{"formula": "PdCl2", "sg": "C2/m, monoclinic", "xc": "DFT-PBE", "volume of the unit cell [Å³]": 202.3, "number of atoms in the cell": 6, "volume per atom [Å³]": 33.71}
{"formula": "LiInO2", "sg": "R-3m, rhombohedral", "xc": "SCAN", "cell volume V (hexagonal axes, 12 atoms) [Å³]": 130.1}